PET-OMAD-S+D3(BJ) (machine-learned potential) run on hydrogen (Pa3̄, No. 205) finished: lowest optical phonon at the zone centre (negative if imaginary) = 165.3 cm⁻¹
hybrid DFT (HSE06) run on BaRh₂Sn (R3̄m, No. 166) finished: lowest optical phonon at the zone centre (negative if imaginary) = 57.81 cm⁻¹
DFT (LDA) run on In₂BiAs (I4̄2d, No. 122) finished: lowest optical phonon at the zone centre (negative if imaginary) = 32.48 cm⁻¹
MEAM (force field) run on gamma′-TiCo₃, +2.4% biaxial strain parallel to (110), zero out-of-plane strain finished: lowest optical phonon at the zone centre (negative if imaginary) = 159.6 cm⁻¹
DFT (LDA) run on KPtO₆I (P312, No. 149) finished: lowest optical phonon at the zone centre (negative if imaginary) = 131.2 cm⁻¹
DFT (r2SCAN) run on CsCl-type AgCd, +2.25% (001) biaxial strain finished: lowest optical phonon at the zone centre (negative if imaginary) = 122.8 cm⁻¹
HSE06+D3(BJ) run on Sn₂TiTe₆ (P3̄m1, No. 164) finished: lowest optical phonon at the zone centre (negative if imaginary) = 22.87 cm⁻¹
PET-MAD-S 1.6+D3(BJ) (machine-learned potential) run on zinc aluminum selenide (I4̄2m, No. 121), +2% (110) biaxial strain finished: lowest optical phonon at the zone centre (negative if imaginary) = 91.42 cm⁻¹
DFT-PBEsol run on WPd₃ (I4/mmm, No. 139) finished: lowest optical phonon at the zone centre (negative if imaginary) = 123.4 cm⁻¹
DFT-PBEsol run on K₂MgCdP₂ (P4̄m2, No. 115) finished: lowest optical phonon at the zone centre (negative if imaginary) = 97.27 cm⁻¹
MACE-MPA-0+D3(BJ) (machine-learned potential) run on CF₅NS₂ (P1̄, No. 2), under an applied pressure of 2 GPa finished: lowest optical phonon at the zone centre (negative if imaginary) = 49.51 cm⁻¹
DFT-PBEsol run on NaLi₃B₂F₁₀ (C2/m, No. 12), +0.5% (001) biaxial strain finished: lowest optical phonon at the zone centre (negative if imaginary) = -61.26 cm⁻¹
DFT (r2SCAN) run on ZnHfO₃ (R3c, No. 161), +1.5% uniaxial strain parallel to [11̄00] finished: lowest optical phonon at the zone centre (negative if imaginary) = 77.76 cm⁻¹, mean electronic relative permittivity = 4.392, long-wavelength refractive index (mean over directions) = 2.096
DFT (r2SCAN) run on YAgO (P4/nmm, No. 129), same cell size and shape as LaAgO finished: lowest optical phonon at the zone centre (negative if imaginary) = 11.27 cm⁻¹
DFT-PBEsol run on Heusler TaCo₂Al, -1.5% (001) biaxial strain finished: lowest optical phonon at the zone centre (negative if imaginary) = 199.1 cm⁻¹
PET-MAD-S 1.6 (machine-learned potential) run on CaScZn₄ (Pmmm, No. 47), -2% (001) biaxial strain finished: lowest optical phonon at the zone centre (negative if imaginary) = 91.78 cm⁻¹
HISS run on Co₃Si (P6₃/mmc, No. 194) finished: lowest optical phonon at the zone centre (negative if imaginary) = -68.06 cm⁻¹
DFT (r2SCAN) run on Cd₂Hg₃S₃Se₂ (Imm2, No. 44), +1.2% (001) biaxial strain finished: lowest optical phonon at the zone centre (negative if imaginary) = 20.23 cm⁻¹
hybrid DFT (HSE06) run on half-Heusler TiPtGe (F-43m), -1% uniaxial strain along [001] finished: lowest optical phonon at the zone centre (negative if imaginary) = 204.3 cm⁻¹
DFT-PBEsol run on AgK2Rb2F5 (C2/m) finished: lowest optical phonon at the zone centre (negative if imaginary) = 45.62 cm⁻¹, mean electronic relative permittivity = 2.350, long-wavelength refractive index (mean over directions) = 1.533
DFT (r2SCAN) run on cubic antiperovskite Ca₃SnO, +1.5% (111) biaxial strain finished: lowest optical phonon at the zone centre (negative if imaginary) = 95.09 cm⁻¹
DFT-PBEsol run on YNiAuZn (R3m), +2.25% biaxial strain in the (0001) plane, other dimensions held finished: lowest optical phonon at the zone centre (negative if imaginary) = 83.06 cm⁻¹
PET-OMAD-S (machine-learned potential) run on Cd₂Zn₃S₂Se₃ (R3m, No. 160) finished: lowest optical phonon at the zone centre (negative if imaginary) = 30.42 cm⁻¹
DFT (r2SCAN) run on Cu₂CdSiSeTe₃ (Cm, No. 8), -3% uniaxial strain parallel to [100] finished: lowest optical phonon at the zone centre (negative if imaginary) = 44.44 cm⁻¹